We ran DFT-HSE06 on half-Heusler TbNiSb and found that its undoped electrical conductivity over relaxation time at 300 K is 0.00067 ×10¹⁸ per Ω m s, its undoped electrical conductivity over relaxation time at 600 K is 0.16 ×10¹⁸ per Ω m s and its undoped electrical conductivity over relaxation time at 900 K is 1.2 ×10¹⁸ per Ω m s.